NaAgGaF₆ [P4₂nm] by r2SCAN meta-GGA => field gradient Vzz (Ga) -3.88 ×10²¹ V/m², field gradient's asymmetry (Ga) 0.47, quadrupole coupling size (Ga) 16.0 MHz, highest NQR line (Ga) 8.31 MHz
Sr₃Ga₂As₄ [C2/c] by r2SCAN+rVV10 => rms displacement at 298 K (As, a) 0.094 Å, rms displacement at 298 K (As, b) 0.086 Å, rms displacement at 298 K (As, c) 0.105 Å
Ti₂Mn₃Sb₂ [R3m] by r2SCAN meta-GGA => plasma frequency 2.16 eV, rms Fermi velocity 2.32 ×10⁵ m/s, resistivity times mean free path 29.2 ×10⁻¹⁶ Ω m², lowest plasma frequency 1.89 eV, highest plasma frequency 2.28 eV, resistivity times mean free path along best axis 25.0 ×10⁻¹⁶ Ω m²
Zr₃Fe₃NiGe₂ [P6̄2m] by r2SCAN meta-GGA => site moments (Zr) -0.26 μB, site moments (Fe) 2.83 μB, site moments (Ni) 0.62 μB
AuAlSe₂O₈ [C2/m] by rMS-RPBEl => formation energy -0.81 eV/atom
Ta₅Se₂ [I4/mmm] by r2SCAN+rVV10 => mean Bader charge (Ta) 0.39 e, mean Bader charge (Se) -0.96 e
Fe₇Pd [Pmmm] by v2-sregTM => density of states within about 0.2 eV of the Fermi level 0.715 states/eV per atom, spin polarisation near the Fermi level -37.78 %, largest spin moment on one atom 2.860 μB
MgAl₂Te₃Se [P1], free holes by HSE06+SOC => highest power factor over relaxation time (with a coefficient of at least 100 microvolt per K, 300 K) 12 ×10¹⁰ W/(m K² s)
AgCuHgSiSe₄ [I4̄], (102) face by r2SCAN meta-GGA => surface energy 0.34 J/m2
Li₅(PO₄)F₂ [Amm2] by r2SCAN shifted to the HSE06 gap => refractive index at 589 nm (along a) 1.52, refractive index at 589 nm (along b) 1.53, refractive index at 589 nm (along c) 1.52
Li₃Sc₃RhO₈ [R3̄m] by HSE06 hybrid DFT => sizes of the largest moments within atomic spheres (Rh) 0.62 μB
hexagonal MoSe₂(0001) on top of cubic AlSb(111)B by r2SCAN+rVV10 => work of separation 0.26 J/m², shortest distance across 3.71 Å, interface dipole -0.13 eV
BaAg₄Ga₂ [Cmmm] by r2SCAN meta-GGA => unscreened plasma energy of free electrons 4.99 eV, least unscreened plasma energy over polarisations 4.67 eV, lowest plasmon 7.38 eV, plasmonic quality −ε1/ε2 at 633 nm 0.34, sunlight absorbed by an opaque piece 37 %, daylight through a 10 nm film 29 %
Mg₂Mn₃O₈ [Pmn2₁] by r2SCAN+U => bulk over shear modulus 2.17, longitudinal sound speed 7.69 km/s, transverse sound speed 4.11 km/s, mean sound speed 4.59 km/s, Debye temperature 631 K, minimum lattice thermal conductivity 1.9 W/(m K)
PbLa₂Br₂ [R3̄m] by r2SCAN+SOC => r2SCAN gap with the coupling 0.18 eV
Ca2MoTc2O12 [C2/c] by r2SCAN meta-GGA => mean surface energy of the equilibrium shape 0.29 J/m², share of the equilibrium shape on its main form of face 55 %, flatness of the equilibrium shape 1.2, elongation of the equilibrium shape 1.54, formation energy of a 5 nm particle -2.163 eV per atom